Simulation summary

BEEF-vdW predicts that ordered GaP₀.₅Sb₀.₅ (No. 160) has a V/N of 26 A^3/atom.
DFT-r2SCAN gives CeRuSi (No. 129) an absorptive part of the interband relative permittivity at 3 eV of 13 and an absorptive part of the interband relative permittivity at 5 eV of 9.1.
r2SCAN+rVV10 predicts that the HfSi₂(010)/TmAu(110) interface has an interfacial work of separation of 3.00 J m⁻², a shortest interatomic distance across the interface of 2.62 Å and a work function difference (HfSi₂ minus TmAu) of 1.73 eV.
DFT-r2SCAN gives ZrAuGe (Pnma) a V/N of 18 A^3/atom.